Computed values

1T-CoTe₂, double counting: fixed, kelvin: 600
functional: PBEsol+DMFT at 600 K with a fixed double counting
magnetic ions' share of the states at the poorer edge of the gap by DMFT, taken as 0 if there is no gap or a wide band sets it: 0.00 %

CaCo₂Si₂ (I4/mmm, #139)
functional: PBEsol+DMFT at 600 K with a fixed double counting
magnetic ions' share of the states at the poorer edge of the gap by DMFT, taken as 0 if there is no gap or a wide band sets it: 0.00 %

AlMo2(BO3)3 (P321)
functional: r2SCAN+DMFT at 600 K
magnetic ions' share of the states at the poorer edge of the gap by DMFT, taken as 0 if there is no gap or a wide band sets it: 82 %

B20 CoGe (P2₁3, #198)
functional: r2SCAN+DMFT at 600 K with a fixed double counting
magnetic ions' share of the states at the poorer edge of the gap by DMFT, taken as 0 if there is no gap or a wide band sets it: 0.00 %

CoRuS₄ (P2₁/c, #14), j: 0.44, double counting: fixed, bands: r2scan, kelvin: 600
functional: r2SCAN+DMFT at 600 K with J = 0.44 eV and a fixed double counting
magnetic ions' share of the states at the poorer edge of the gap by DMFT, taken as 0 if there is no gap or a wide band sets it: 0.00 %

LaFeGeSi (Cmcm), double counting: fixed, bands: r2scan, kelvin: 600
functional: r2SCAN+DMFT at 600 K with a fixed double counting
magnetic ions' share of the states at the poorer edge of the gap by DMFT, taken as 0 if there is no gap or a wide band sets it: 0.00 %

CrIr (P-6m2, #187)
functional: PBEsol+DMFT at 600 K with a fixed double counting
magnetic ions' share of the states at the poorer edge of the gap by DMFT, taken as 0 if there is no gap or a wide band sets it: 0.00 %

Ta₇MnC₈ (Fm-3m, #225), j: 1.0, double counting: fixed, bands: r2scan, kelvin: 600
functional: r2SCAN+DMFT at 600 K with J = 1 eV and a fixed double counting
magnetic ions' share of the states at the poorer edge of the gap by DMFT, taken as 0 if there is no gap or a wide band sets it: 0.00 %

Li₄Ni₃Pd₃Nb₂O₁₆ (C2/m, #12), double counting: following, bands: r2scan, kelvin: 600
functional: r2SCAN+DMFT at 600 K
magnetic ions' share of the states at the poorer edge of the gap by DMFT, taken as 0 if there is no gap or a wide band sets it: 0.00 %

NbV₄Ga₃ (Im-3m, #229), double counting: fixed, bands: pbesol, kelvin: 600
functional: PBEsol+DMFT at 600 K with a fixed double counting
magnetic ions' share of the states at the poorer edge of the gap by DMFT, taken as 0 if there is no gap or a wide band sets it: 0.00 %

infinite-layer CaCuO₂, u: 14.0, double counting: fixed, bands: pbesol, kelvin: 600
functional: PBEsol+DMFT at 600 K with U = 14 eV and a fixed double counting
magnetic ions' share of the states at the poorer edge of the gap by DMFT, taken as 0 if there is no gap or a wide band sets it: 0.00 %

ThFeAsN (P4/nmm, #129), double counting: following, bands: pbesol, kelvin: 600
functional: PBEsol+DMFT at 600 K
magnetic ions' share of the states at the poorer edge of the gap by DMFT, taken as 0 if there is no gap or a wide band sets it: 0.00 %

Ti₄C₃N (R-3m, #166)
functional: PBEsol+DMFT at 600 K with a fixed double counting
magnetic ions' share of the states at the poorer edge of the gap by DMFT, taken as 0 if there is no gap or a wide band sets it: 0.00 %

Fe₃Cu (Pm-3m, #221)
functional: PBEsol+DMFT at 600 K with a fixed double counting
magnetic ions' share of the states at the poorer edge of the gap by DMFT, taken as 0 if there is no gap or a wide band sets it: 0.00 %
mean lasting moment of the Fe atoms by DMFT: 1.96 μB

Cr₃Co₇Ga₆ (R-3m, #166)
functional: PBEsol+DMFT at 600 K with a fixed double counting
magnetic ions' share of the states at the poorer edge of the gap by DMFT, taken as 0 if there is no gap or a wide band sets it: 0.00 %

Co₃Mo₈N₁₂ (P-31m, #162), j: 1.25, double counting: fixed, bands: r2scan, kelvin: 600
functional: r2SCAN+DMFT at 600 K with J = 1.25 eV and a fixed double counting
magnetic ions' share of the states at the poorer edge of the gap by DMFT, taken as 0 if there is no gap or a wide band sets it: 0.00 %

MnSnF6 (R-3), double counting: following, bands: r2scan, kelvin: 1200
functional: r2SCAN+DMFT at 1200 K with no U on the anions
magnetic ions' share of the states at the poorer edge of the gap by DMFT, taken as 0 if there is no gap or a wide band sets it: 0.00 %

Fe3PdSb4 (P63/mmc), double counting: fixed, bands: r2scan, kelvin: 600
functional: r2SCAN+DMFT at 600 K with a fixed double counting
magnetic ions' share of the states at the poorer edge of the gap by DMFT, taken as 0 if there is no gap or a wide band sets it: 0.00 %

NaSc₂Ti₂VN₆ (P-3m1, #164), u: 7.3, j: 0.83, double counting: fixed, bands: r2scan, kelvin: 600
functional: r2SCAN+DMFT at 600 K with U = 7.3 eV, J = 0.83 eV and a fixed double counting
magnetic ions' share of the states at the poorer edge of the gap by DMFT, taken as 0 if there is no gap or a wide band sets it: 0.00 %

NbNiC (Pmma), double counting: fixed, bands: pbesol, kelvin: 600
functional: PBEsol+DMFT at 600 K with a fixed double counting
magnetic ions' share of the states at the poorer edge of the gap by DMFT, taken as 0 if there is no gap or a wide band sets it: 0.00 %

Mn₂AlCr₃Se₈ (R-3m, #166)
functional: r2SCAN+DMFT at 600 K
magnetic ions' share of the states at the poorer edge of the gap by DMFT, taken as 0 if there is no gap or a wide band sets it: 28 %

CuV₂S₄ (F-43m, #216), double counting: fixed, bands: r2scan, kelvin: 600
functional: r2SCAN+DMFT at 600 K with a fixed double counting
magnetic ions' share of the states at the poorer edge of the gap by DMFT, taken as 0 if there is no gap or a wide band sets it: 0.00 %

Ti₂MnNiGe₂ (Pmn2₁, #31), double counting: fixed, bands: pbesol, kelvin: 600
functional: PBEsol+DMFT at 600 K with a fixed double counting
magnetic ions' share of the states at the poorer edge of the gap by DMFT, taken as 0 if there is no gap or a wide band sets it: 0.00 %

ZrWTc2 (Fm-3m)
functional: r2SCAN+DMFT at 600 K with a fixed double counting
magnetic ions' share of the states at the poorer edge of the gap by DMFT, taken as 0 if there is no gap or a wide band sets it: 0.00 %

CaFe₂N₃ (Cmc2₁, #36), double counting: following, bands: pbesol, kelvin: 600
functional: PBEsol+DMFT at 600 K
magnetic ions' share of the states at the poorer edge of the gap by DMFT, taken as 0 if there is no gap or a wide band sets it: 0.00 %

Mo₂FeB₂ (P4/mbm, #127), double counting: fixed, kelvin: 600
functional: PBEsol+DMFT at 600 K with a fixed double counting
magnetic ions' share of the states at the poorer edge of the gap by DMFT, taken as 0 if there is no gap or a wide band sets it: 0.00 %

TiCrGe (I4/mmm, #139)
functional: PBEsol+DMFT at 600 K with a fixed double counting
magnetic ions' share of the states at the poorer edge of the gap by DMFT, taken as 0 if there is no gap or a wide band sets it: 0.00 %

spinel Co₃Se₄ (Fd-3m, #227), double counting: fixed, bands: r2scan, kelvin: 600
functional: r2SCAN+DMFT at 600 K with a fixed double counting
magnetic ions' share of the states at the poorer edge of the gap by DMFT, taken as 0 if there is no gap or a wide band sets it: 0.00 %

FeNi5 (C2/m), u: 6.1, double counting: fixed, bands: pbesol, kelvin: 600
functional: PBEsol+DMFT at 600 K with U = 6.1 eV and a fixed double counting
magnetic ions' share of the states at the poorer edge of the gap by DMFT, taken as 0 if there is no gap or a wide band sets it: 0.00 %

ZrTi₃As₂ (I4mm, #107)
functional: PBEsol+DMFT at 600 K with a fixed double counting
magnetic ions' share of the states at the poorer edge of the gap by DMFT, taken as 0 if there is no gap or a wide band sets it: 0.00 %

Fe₃Co₂Rh (P-3m1, #164), double counting: fixed, kelvin: 600
functional: r2SCAN+DMFT at 600 K with a fixed double counting
magnetic ions' share of the states at the poorer edge of the gap by DMFT, taken as 0 if there is no gap or a wide band sets it: 0.00 %

Re₆MnB₃ (P6₃mc, #186), double counting: fixed, kelvin: 600
functional: PBEsol+DMFT at 600 K with a fixed double counting
magnetic ions' share of the states at the poorer edge of the gap by DMFT, taken as 0 if there is no gap or a wide band sets it: 0.00 %